DFT results

Crystal & Space group & Functional & Result & experiment \\
\hline
α-MnTe & P63/mmc & DFT (r2SCAN) & antiferromagnetic-to-paramagnetic transition temperature 388 K; mean-field transition temperature T_MF 533 K; T_CW -604 K; spin-wave bandwidth 60 meV; maximum magnon velocity 28 km s⁻¹; spin-wave velocity along the slowest direction 18 km s⁻¹ & Néel temperature = 307 K (NiAs (B8_1) type, from susceptibility maximum, resistivity and specific heat anomalies), Curie-Weiss temperature = -690 K (hexagonal, polycrystal, magnetic susceptibility) \\
AgAs4La2Pd3 & P-4m2, no. 115 & DFT (r2SCAN) & absorption cross section per unit volume of a small sphere in water from 400 to 700 nm 16 μm²/μm³; absorption cross section per unit volume of a small sphere in water from 700 to 1350 nm 8.3 μm²/μm³ & - \\
MoO5V & P4/n, no. 85 & HSEsol & calculated energy gap 3.01 eV & optical gap = 0.9 eV (direct allowed extrapolation, lower of two edges, photoacoustic spectroscopy) \\
double perovskite La2NaO6Ta & - & DFT (r2SCAN) & total (electronic + ionic) dielectric constant 26.4 & - \\